Simulation summary

Within a model fitted to full electron-phonon transport (PBEsol, on bands fitted to HSE06's, with spin-orbit coupling), PbBiTeI3 (No. 156) (carriers: electrons) is found to have a peak directionally averaged thermoelectric power factor for electrons, predicted by a model fit to full matrix elements of 11 μW/(cm K²).